First-principles data

AuSbSe [Pca21] by r²SCAN's bands fitted to HSE06's (with spin-orbit coupling) -> band gap of the bands used, in HSE06 with spin-orbit coupling 0.69 eV
orthorhombic HgSiN2 [Pna21] by r²SCAN's bands fitted to HSE06's (with spin-orbit coupling) -> band gap of the bands used, in HSE06 with spin-orbit coupling 1.62 eV